Computed values

Mg₂Ru₂In (space group Cmmm) was studied in r2SCAN, where its average QTAIM charge of Mg equals 1.52 e, its average QTAIM charge of Ru equals -1.49 e and its average QTAIM charge of In equals -0.05 e. Within HSE06, KLiMnBr4 (space group P21/m) is found to have a maximum absolute local magnetic moment on Mn (atomic-sphere integration) of 4.42 μ_B. Within HSEsol, PbAs₂Te₄ (space group R3̄m) is found to have a calculated minimum vertical band gap of 0.862 eV. Ag7Pb (space group Fm-3m) was studied in PBEsol, where its bulk modulus equals 101 GPa. LiTlCdO₃ (space group P2₁/m) was studied in r2SCAN+SOC, where its valence-band spin splitting Δv equals 0.00 meV, its valence-band spin-splitting coefficient α equals 0.00 eV Å, its spin-splitting energy ΔE (CB) equals 0.00 meV and its conduction band spin splitting parameter αc equals 0.00 eV Å. Sc₆Ru₅Ga (space group Immm) was studied in r2SCAN, where its 4p orbital population per Ga atom (occupied states) equals 2.6 and its gallium 4p band centre (filled states only, Fermi level at zero) equals -2.36 eV. La₄BiSb₂Te (space group P1̄) was studied in r2SCAN, where its formation energy equals -1.6 eV/atom. SrNi2BiSb (space group P21/m) was studied in r2SCAN, where its 3d orbital population per Ni atom (occupied states) equals 9.0, its nickel 3d band centre (filled states only, Fermi level at zero) equals -1.59 eV, its 6s orbital population per Bi atom (occupied states) equals 1.8, its bismuth 6s band centre (filled states only, Fermi level at zero) equals -11.32 eV, its 6p orbital population per Bi atom (occupied states) equals 3.6 and its bismuth 6p band centre (filled states only, Fermi level at zero) equals -3.45 eV.